r²SCAN gives Ba2ZrTiN4 (space group P4mm, #99) (-1.2% (001) biaxial strain) (remark: without LO-TO splitting) a highest phonon wavenumber at q = 0 (without LO–TO splitting) of 773 1/cm.